Compound	Space group	Method	Result
Sn2Ge3C5Si2	P1, No. 1	DFT (PBEsol)	volume of the unit cell (Z = 1) 173.4 Å³; volume per atom 14.45 Å³
PtTiSF6	P-1	r2SCAN+U+rVV10	volume of the unit cell 1032 Å³; number of atoms in the cell 72
MnIrP	P4/nmm, No. 129	DFT (r2SCAN)	volume of the unit cell (6 atoms) 86.76 Å³
BaSr2Mn2Si4O14	C2, No. 5	r2SCAN+U	volume of the unit cell 588.8 Å³; number of formula units Z 2; volume per atom 12.80 Å³
SrGa2O4	Fd-3m	DFT (PBEsol)	volume of the unit cell 702.9 Å³; number of formula units Z 8; volume per atom 12.55 Å³
TiAuAl	P-6m2, No. 187	rev-vdW-DF2	volume of the unit cell 49.72 Å³; number of atoms in the cell 3; volume per atom 16.57 Å³
NbPtAu	P4/nmm, No. 129	DFT (r2SCAN)	volume of the unit cell (Z = 6) 299.3 Å³
Ta2O5	C2/m, No. 12	hybrid DFT (HSE06)	volume of the unit cell (112 atoms) 1575 Å³
2H delafossite YCuO2	-	DFT (LDA)	volume of the unit cell (Z = 2) 117.3 Å³; volume per atom 14.67 Å³
LaCrO3	R-3c, No. 167	DFT (PBE)	volume of the unit cell (hexagonal axes, 30 atoms) 356.0 Å³
Cs3TaTe2Po2	Fmm2	PET-MAD-S 1.6 (machine-learned potential)	volume of the unit cell 1595 Å³; number of atoms in the cell 32
Hf2NiZn	Fm-3m, No. 225	DFT (r2SCAN)	volume of the unit cell (Z = 4) 269.8 Å³
Mg3Y2P4	P-43m, No. 215	DFT (PBE)	volume of the unit cell 242.6 Å³; number of atoms in the cell 9
Bi4O7	P-1, No. 2	DFT (r2SCAN)	volume of the unit cell (Z = 2) 343.9 Å³; volume per atom 15.63 Å³
LiLa2RuO6	P2_1/c, No. 14	DFT (PBEsol)	volume of the unit cell 240.9 Å³; number of atoms in the cell 20
ordered NbS1.5Te0.25Se0.25	Pm, No. 6	rev-vdW-DF2	volume of the unit cell (12 atoms) 245.2 Å³; volume per atom 20.44 Å³